First-principles data

When the (010) surface of CaTa2O6 [Pnma] (ending in half a plane of CaO2 over O) is calculated with DFT-r2SCAN, the filled surface states above valence top is 0.33 eV and the tensile surface stress averaged over directions is 0.8 N/m.

We ran DFT-r2SCAN on a (101)-oriented surface of orthorhombic VO(AsO4) (vanadyl arsenate) [Pnma] (O-terminated, with V beneath) and found that its filled surface states above valence top is 0.84 eV and its tensile surface stress averaged over directions is 1.2 N/m.